DFT results

According to optB88-vdW, HgMg4S5 (I-4) has a unit cell volume of 473.1 Å³ and a number of formula units Z of 2. According to r²SCAN, Ca2IrC2 (Pnma) has a volume of the unit cell (Z = 4) of 340.0 Å³ and a volume per atom of 17.00 Å³. According to r²SCAN, Ge$_{3}$Si (R3m) has a cell volume (hexagonal axes) of 264.4 Å³ and a number of atoms in the cell of 12. According to GGA-PBE, Li$_{14}$In$_{5}$ (R$\bar{3}$m) has a unit cell volume (hexagonal axes, 57 atoms) of 1051 Å³. At the MS1 level, Ca$_{2}$Au$_{3}$ (P$\bar{3}$m1) shows a unit cell volume of 126.2 Å³ and a number of atoms in the cell of 5. At the GGA-PBE level, AlAs shows a cell volume (Z = 4) of 188.5 Å³. At the r²SCAN level, Te (C2/m) shows a cell volume of 196.2 Å³ and a number of atoms in the cell of 6. According to r²SCAN+D3(BJ)-ATM, VGe$_{2}$ (I4/mmm) has a volume of the conventional unit cell of 85.82 Å³ and a number of atoms in the cell of 6. At the LDA level, TaSnSe$_{4}$ (P2/m) shows a unit cell volume of 141.6 Å³ and a number of atoms in the cell of 6. At the MACE-MPA-0 (machine-learned potential) level, V$_{2}$Mn$_{3}$Au (P6$_{3}$/mmc) shows a conventional cell volume (Z = 2) of 160.1 Å³. At the r²SCAN level, La$_{3}$Zn$_{2}$In$_{3}$ (Cmcm) shows a conventional cell volume (Z = 4) of 868.8 Å³ and a volume per atom of 27.15 Å³. At the PET-OMAD-S (machine-learned potential) level, CsLiAuBi (Ama2) shows a cell volume (Z = 4) of 553.2 Å³.